Computed values

r²SCAN+rVV10 with HSE06 band edges run on P-4m2 CdZnTe2(100) [zincblende (110)]/I-42m Cu2HgGeS4(110) interface finished: valence-band edge of CdZnTe2 above that of Cu2HgGeS4 = 0.24 eV, conduction-band edge of CdZnTe2 above that of Cu2HgGeS4 = 0.69 eV
r²SCAN+rVV10 with HSE06 band edges run on R3m ZrCl2(0001)/Fm-3m YN(100) interface finished: valence-band edge of ZrCl2 above that of YN = -0.42 eV, conduction-band edge of ZrCl2 above that of YN = -0.12 eV
HSE06 run on I-42d MgGeAs2(101)/I-42d AgAlSe2(101) interface, lattice match 3 (remark: this method missed its lab check) finished: valence-band edge of MgGeAs2 above that of AgAlSe2 = 0.52 eV, conduction-band edge of MgGeAs2 above that of AgAlSe2 = -0.26 eV
r²SCAN+rVV10 with HSE06 band edges run on P-1 Ca2V2O7(100) on I222 Ag2BaSnS4(001), fit 2 finished: valence-band edge of Ca2V2O7 above that of Ag2BaSnS4 = -3.50 eV, conduction-band edge of Ca2V2O7 above that of Ag2BaSnS4 = -0.315 eV
r²SCAN+rVV10 with HSE06 band edges run on F-43m ZnTe(110)/Fm-3m Li2Se(110) interface finished: valence-band edge of ZnTe above that of Li2Se = 1.48 eV, conduction-band edge of ZnTe above that of Li2Se = -0.164 eV
r²SCAN+rVV10 with HSE06 band edges run on Pca21 HfO2(110)/P-4m2 AlGaAs2(100) [zincblende (110)] interface finished: valence-band edge of HfO2 above that of AlGaAs2 = -3.43 eV, conduction-band edge of HfO2 above that of AlGaAs2 = 0.86 eV
r²SCAN+rVV10 with HSE06 band edges run on Fm-3m BaO(100)/Amm2 BaTiO3(100) interface, lattice match 3 finished: valence-band edge of BaO above that of BaTiO3 = 0.0431 eV, conduction-band edge of BaO above that of BaTiO3 = -0.245 eV
r²SCAN+rVV10 with HSE06 band edges run on P21/c Ba2TiO4(10-1)/Fm-3m NdN(100) interface (remark: 4f levels left out) finished: valence-band edge of Ba2TiO4 above that of NdN = -2.85 eV, conduction-band edge of Ba2TiO4 above that of NdN = 2.42 eV
r²SCAN+rVV10 with HSE06 band edges run on Fm-3m RbH(100)/Fm-3m MgO(100) interface, lattice match 2 finished: valence-band edge of RbH above that of MgO = 1.23 eV, conduction-band edge of RbH above that of MgO = -1.56 eV
r²SCAN+rVV10 with HSE06 band edges run on R-3c GaF3(10-14)/Cmc21 Sr2Nb2O7(010) interface finished: valence-band edge of GaF3 above that of Sr2Nb2O7 = -2.46 eV, conduction-band edge of GaF3 above that of Sr2Nb2O7 = 1.25 eV
r²SCAN+rVV10 with HSE06 band edges run on Fm-3m BaF2(111)/Pnma GaO2H(100) interface, lattice match 2 finished: valence-band edge of BaF2 above that of GaO2H = -1.76 eV, conduction-band edge of BaF2 above that of GaO2H = 1.55 eV
r²SCAN+rVV10 with HSE06 band edges run on I-42d CuInTe2(001) on F-43m AlSb(100), fit 2 (remark: not checked against measurements) finished: valence-band edge of CuInTe2 above that of AlSb = 0.38 eV, conduction-band edge of CuInTe2 above that of AlSb = -0.35 eV
r²SCAN+rVV10 with HSE06 band edges run on F-43m VFeSb(110) on F-43m InP(110) finished: valence-band edge of VFeSb above that of InP = 0.63 eV, conduction-band edge of VFeSb above that of InP = 0.69 eV
r²SCAN+rVV10 with HSE06 band edges run on I4/mmm Sr2TiO4(001)/P63/mmc MoSe2(0001) interface finished: valence-band edge of Sr2TiO4 above that of MoSe2 = -0.20 eV, conduction-band edge of Sr2TiO4 above that of MoSe2 = 1.94 eV
r²SCAN+rVV10 with HSE06 band edges run on Pmn21 Ag3AsS4(010)/P63/mmc SrAgP(0001) interface finished: valence-band edge of Ag3AsS4 above that of SrAgP = -1.59 eV, conduction-band edge of Ag3AsS4 above that of SrAgP = -0.95 eV
r²SCAN+rVV10 with HSE06 band edges run on Pa-3 RuS2(100)/C2/c Ba2ZnO3(001) interface finished: valence-band edge of RuS2 above that of Ba2ZnO3 = 0.562 eV, conduction-band edge of RuS2 above that of Ba2ZnO3 = -2.16 eV
r²SCAN+rVV10 with HSE06 band edges run on Cm InGa3N4(010) [wurtzite (11-20)]/Pmc21 AlGaN2(100) [wurtzite (11-20)] interface finished: valence-band edge of InGa3N4 above that of AlGaN2 = 0.69 eV, conduction-band edge of InGa3N4 above that of AlGaN2 = -1.51 eV
r²SCAN+rVV10 with HSE06 band edges run on P-4m2 CdZnTe2(100) [zincblende (110)]/Pm-3m LaAlO3(110) interface finished: valence-band edge of CdZnTe2 above that of LaAlO3 = 2.66 eV, conduction-band edge of CdZnTe2 above that of LaAlO3 = -0.67 eV
r²SCAN+rVV10 with dielectric-dependent hybrid r²SCAN band edges run on P-4m2 InGaAs2(001) [zincblende (100)] on I-42d MgSiAs2(001), fit 2 (remark: not checked against measurements) finished: valence-band edge of InGaAs2 above that of MgSiAs2 = 0.55 eV, conduction-band edge of InGaAs2 above that of MgSiAs2 = -0.84 eV
r²SCAN+rVV10 with HSE06 band edges run on P42/mnm MgF2(100) on P-1 Mg2V2O7(001) finished: valence-band edge of MgF2 above that of Mg2V2O7 = -2.74 eV, conduction-band edge of MgF2 above that of Mg2V2O7 = 2.67 eV
r²SCAN+rVV10 run on F-43m GaP(110)/F-43m CuCl(110) interface (remark: not checked against measurements) finished: valence-band edge of GaP above that of CuCl = -0.57 eV, conduction-band edge of GaP above that of CuCl = 0.32 eV
r²SCAN+rVV10 with HSE06 band edges run on F-43m BeSe(110) on Ia-3 Dy2O3(110) (remark: 4f levels left out) finished: valence-band edge of BeSe above that of Dy2O3 = 2.28 eV, conduction-band edge of BeSe above that of Dy2O3 = 0.126 eV
r²SCAN+rVV10 with HSE06 band edges run on P-3m1 CaCd2As2(10-11)/I4/mmm Ca4P2O(101) interface finished: valence-band edge of CaCd2As2 above that of Ca4P2O = 0.841 eV, conduction-band edge of CaCd2As2 above that of Ca4P2O = -0.289 eV
r²SCAN+rVV10 with HSE06 band edges run on P-3m1 MgBr2(0001)/Fm-3m Rb2S(111) interface finished: valence-band edge of MgBr2 above that of Rb2S = -4.17 eV, conduction-band edge of MgBr2 above that of Rb2S = -1.67 eV